With r²SCAN, we obtain for SrGa2GeO6 in C2/c a density of 4.64 g/cm³.